Computed values

mBJ gives hexagonal diamond Si (space group P63/mmc) (+0.75% shear strain between [0001] and [1-100]) (remark: doubtful) an electron effective mass of 0.30 m₀. As measured, unstrained Si (phase not stated) has an electron mass of 0.19 m_e (smallest effective mass).
DFT (PBEsol) gives monoclinic Ba<sub>3</sub>P<sub>4</sub>Tl<sub>2</sub> (space group C2/c) an electron effective mass of 0.30 m₀.
DFT (r2SCAN) predicts that trigonal KScTe<sub>2</sub> (space group P-3m1) (remark: doubtful) has an electron effective mass of 0.79 m₀.
DFT (r2SCAN) gives RbAlF4 (space group Pmmn) an electron effective mass of 0.50 m₀.
DFT (r2SCAN) predicts that CaMoSe4 (space group I41/a) (remark: doubtful: the gap is so narrow that the bands may be inverted) has an electron effective mass of 0.76 m₀.
DFT (r2SCAN) gives orthorhombic CsHO<sub>5</sub>Si<sub>2</sub> (space group Pnma) an electron effective mass of 0.50 m₀.
DFT (r2SCAN) predicts that orthorhombic ClN<sub>3</sub>Pr<sub>6</sub>S<sub>4</sub> (space group Pnma) has an electron effective mass of 1.50 m₀.
DFT (r2SCAN) gives Na2CuP4O12 (space group C2/c) an electron effective mass of 31.00 m₀.